PBE predicts that TlAlPAs (space group R3m, #160) has a cell volume V (hexagonal axes, 12 atoms) of 308.9 Å³ and a volume per atom of 25.74 Å³.